Calculations on Ba3Au3Zn2 in Cmcm, no. 63 with DFT-r2SCAN yield an unscreened free-carrier plasma energy ħω_p of 2.55 eV, a minimum unscreened ħω_p over polarizations of 2.25 eV, a lowest plasmon energy of 7.42 eV, a plasmonic figure of merit −ε′/ε″ at 633 nm of 0.66, a fraction of incident sunlight absorbed by an opaque specimen of 39 % and a visible light transmittance of a 10 nm film of 40 %.

Calculations on Y2ScMgN in P4/mmm, no. 123 with DFT-r2SCAN yield an unscreened free-carrier plasma energy ħω_p of 2.45 eV, a minimum unscreened ħω_p over polarizations of 2.39 eV, a fraction of incident sunlight absorbed by an opaque specimen of 54 %, a visible light transmittance of a 10 nm film of 31 % and a bandwidth of hyperbolic dispersion of 0.00 eV.

Calculations on Pr3TiSb5 in P6_3/mcm, no. 193 with r²SCAN+rVV10 yield an unscreened free-carrier plasma energy ħω_p of 3.30 eV, a minimum unscreened ħω_p over polarizations of 2.15 eV, a lowest plasmon energy of 14.94 eV, a fraction of incident sunlight absorbed by an opaque specimen of 48 %, a visible light transmittance of a 10 nm film of 24 % and a bandwidth of hyperbolic dispersion of 0.00 eV.

With DFT-r2SCAN, we obtain for YPd9Ga2 in P4/mmm, no. 123 an unscreened free-carrier plasma energy ħω_p of 3.51 eV, a minimum unscreened ħω_p over polarizations of 2.99 eV, a fraction of incident sunlight absorbed by an opaque specimen of 40 %, a visible light transmittance of a 10 nm film of 18 %, a bandwidth of hyperbolic dispersion of 0.00 eV and an average imaginary part of the interband relative permittivity (800–2500 nm) of 38.

Calculations on LaIrPtIn5 in Imm2, no. 44 with DFT-r2SCAN yield an unscreened free-carrier plasma energy ħω_p of 4.39 eV, a minimum unscreened ħω_p over polarizations of 3.87 eV, a lowest plasmon energy of 12.53 eV, a plasmonic figure of merit −ε′/ε″ at 633 nm of 0.10, a fraction of incident sunlight absorbed by an opaque specimen of 40 % and a visible light transmittance of a 10 nm film of 22 %.

With DFT-r2SCAN, we obtain for Sc3AlC4 in Immm, no. 71 an unscreened free-carrier plasma energy ħω_p of 3.29 eV, a minimum unscreened ħω_p over polarizations of 3.05 eV, a lowest plasmon energy of 9.25 eV, a fraction of incident sunlight absorbed by an opaque specimen of 54 %, a visible light transmittance of a 10 nm film of 40 % and a bandwidth of hyperbolic dispersion of 0.00 eV.

With DFT-r2SCAN, we obtain for Mg2Ga8Al in P4/mmm an unscreened free-carrier plasma energy ħω_p of 8.41 eV, a minimum unscreened ħω_p over polarizations of 7.79 eV, a lowest plasmon energy of 13.81 eV, a plasmonic figure of merit −ε′/ε″ at 633 nm of 1.5, a fraction of incident sunlight absorbed by an opaque specimen of 14 % and a visible light transmittance of a 10 nm film of 10 %.

Calculations on Sr2MgAg3Al4 in P-4m2, no. 115 with DFT-r2SCAN yield an unscreened free-carrier plasma energy ħω_p of 5.47 eV, a minimum unscreened ħω_p over polarizations of 4.60 eV, a lowest plasmon energy of 10.99 eV, a plasmonic figure of merit −ε′/ε″ at 633 nm of 1.0, a fraction of incident sunlight absorbed by an opaque specimen of 30 % and a visible light transmittance of a 10 nm film of 41 %.

With DFT-r2SCAN, we obtain for Pd6GaAs in P4/mmm, no. 123 an unscreened free-carrier plasma energy ħω_p of 2.22 eV, a minimum unscreened ħω_p over polarizations of 2.00 eV, a plasmonic figure of merit −ε′/ε″ at 633 nm of 0.08, a fraction of incident sunlight absorbed by an opaque specimen of 36 %, a visible light transmittance of a 10 nm film of 12 % and a bandwidth of hyperbolic dispersion of 0.00 eV.

Calculations on Au8Zn in Immm, no. 71 with DFT-r2SCAN yield an unscreened free-carrier plasma energy ħω_p of 7.71 eV, a minimum unscreened ħω_p over polarizations of 7.60 eV, a plasmonic figure of merit −ε′/ε″ at 633 nm of 4.1, a fraction of incident sunlight absorbed by an opaque specimen of 20 %, a visible light transmittance of a 10 nm film of 58 % and a bandwidth of hyperbolic dispersion of 0.00 eV.

With DFT-r2SCAN, we obtain for La8PtCu2 in C2/m, no. 12 an unscreened free-carrier plasma energy ħω_p of 2.47 eV, a minimum unscreened ħω_p over polarizations of 1.97 eV, a lowest plasmon energy of 10.69 eV, a plasmonic figure of merit −ε′/ε″ at 633 nm of 0.49, a fraction of incident sunlight absorbed by an opaque specimen of 34 % and a visible light transmittance of a 10 nm film of 23 %.

With DFT-r2SCAN, we obtain for Ba3Cu2Sn7 in Cmmm, no. 65 an unscreened free-carrier plasma energy ħω_p of 3.47 eV, a minimum unscreened ħω_p over polarizations of 2.37 eV, a lowest plasmon energy of 11.47 eV, a plasmonic figure of merit −ε′/ε″ at 633 nm of 0.37, a fraction of incident sunlight absorbed by an opaque specimen of 36 % and a visible light transmittance of a 10 nm film of 28 %.

Calculations on Hf4AuInC2 in P-6m2, no. 187 with DFT-r2SCAN yield an unscreened free-carrier plasma energy ħω_p of 4.04 eV, a minimum unscreened ħω_p over polarizations of 2.24 eV, a lowest plasmon energy of 14.81 eV, a fraction of incident sunlight absorbed by an opaque specimen of 47 %, a visible light transmittance of a 10 nm film of 32 % and a bandwidth of hyperbolic dispersion of 0.00 eV.

Calculations on RhPt3 in Cmmm with DFT-r2SCAN yield an unscreened free-carrier plasma energy ħω_p of 7.68 eV, a plasmonic figure of merit −ε′/ε″ at 633 nm of 1.0, a fraction of incident sunlight absorbed by an opaque specimen of 19 %, a visible light transmittance of a 10 nm film of 15 %, a bandwidth of hyperbolic dispersion of 0.00 eV and an average imaginary part of the interband relative permittivity (800–2500 nm) of 62.

Calculations on Mg3AgGa12 in P4/mmm, no. 123 with DFT-r2SCAN yield an unscreened free-carrier plasma energy ħω_p of 8.65 eV, a minimum unscreened ħω_p over polarizations of 8.18 eV, a lowest plasmon energy of 13.63 eV, a plasmonic figure of merit −ε′/ε″ at 633 nm of 2.4, a fraction of incident sunlight absorbed by an opaque specimen of 12 % and a visible light transmittance of a 10 nm film of 12 %.

Calculations on ScCr2Al4 in I4/mmm, no. 139 with DFT-r2SCAN yield an unscreened free-carrier plasma energy ħω_p of 2.70 eV, a minimum unscreened ħω_p over polarizations of 1.36 eV, a lowest plasmon energy of 16.02 eV, a fraction of incident sunlight absorbed by an opaque specimen of 48 %, a visible light transmittance of a 10 nm film of 21 % and a bandwidth of hyperbolic dispersion of 0.07 eV.

Calculations on HfCu6Si2 in P4/mmm, no. 123 with DFT-r2SCAN yield an unscreened free-carrier plasma energy ħω_p of 5.32 eV, a minimum unscreened ħω_p over polarizations of 5.03 eV, a lowest plasmon energy of 17.23 eV, a plasmonic figure of merit −ε′/ε″ at 633 nm of 0.46, a fraction of incident sunlight absorbed by an opaque specimen of 35 % and a visible light transmittance of a 10 nm film of 33 %.

Calculations on RbAu3Ga2 in Pnma, no. 62 with DFT-r2SCAN yield an unscreened free-carrier plasma energy ħω_p of 2.98 eV, a minimum unscreened ħω_p over polarizations of 2.03 eV, a lowest plasmon energy of 9.00 eV, a plasmonic figure of merit −ε′/ε″ at 633 nm of 0.16, a fraction of incident sunlight absorbed by an opaque specimen of 40 % and a visible light transmittance of a 10 nm film of 27 %.

Calculations on CaCdPb in P-62m with DFT-r2SCAN yield an unscreened free-carrier plasma energy ħω_p of 2.11 eV, a minimum unscreened ħω_p over polarizations of 1.99 eV, a lowest plasmon energy of 10.64 eV, a plasmonic figure of merit −ε′/ε″ at 633 nm of 0.04, a fraction of incident sunlight absorbed by an opaque specimen of 42 % and a visible light transmittance of a 10 nm film of 16 %.

Calculations on V6CoPt in Pm-3, no. 200 with DFT-r2SCAN yield an unscreened free-carrier plasma energy ħω_p of 3.22 eV, a lowest plasmon energy of 11.68 eV, a plasmonic figure of merit −ε′/ε″ at 633 nm of 0.33, a fraction of incident sunlight absorbed by an opaque specimen of 32 %, a visible light transmittance of a 10 nm film of 13 % and an average imaginary part of the interband relative permittivity (800–2500 nm) of 69.

Calculations on CuIrTe4 in C2/m, no. 12 with r²SCAN+rVV10 yield an unscreened free-carrier plasma energy ħω_p of 3.82 eV, a minimum unscreened ħω_p over polarizations of 2.47 eV, a lowest plasmon energy of 18.73 eV, a plasmonic figure of merit −ε′/ε″ at 633 nm of 0.22, a fraction of incident sunlight absorbed by an opaque specimen of 41 % and a visible light transmittance of a 10 nm film of 25 %.

With DFT-r2SCAN, we obtain for HfNb3B4 in Pmm2, no. 25 an unscreened free-carrier plasma energy ħω_p of 3.79 eV, a minimum unscreened ħω_p over polarizations of 2.99 eV, a lowest plasmon energy of 22.13 eV, a fraction of incident sunlight absorbed by an opaque specimen of 46 %, a visible light transmittance of a 10 nm film of 25 % and a bandwidth of hyperbolic dispersion of 0.00 eV.

With DFT-r2SCAN, we obtain for Zr5TiRh6 in C2/m an unscreened free-carrier plasma energy ħω_p of 3.57 eV, a minimum unscreened ħω_p over polarizations of 2.38 eV, a lowest plasmon energy of 12.30 eV, a fraction of incident sunlight absorbed by an opaque specimen of 44 %, a visible light transmittance of a 10 nm film of 21 % and a bandwidth of hyperbolic dispersion of 0.00 eV.

Calculations on La2AgAl3 in Cm, no. 8 with DFT-r2SCAN yield an unscreened free-carrier plasma energy ħω_p of 2.06 eV, a minimum unscreened ħω_p over polarizations of 1.92 eV, a lowest plasmon energy of 12.33 eV, a fraction of incident sunlight absorbed by an opaque specimen of 42 %, a visible light transmittance of a 10 nm film of 20 % and a bandwidth of hyperbolic dispersion of 0.00 eV.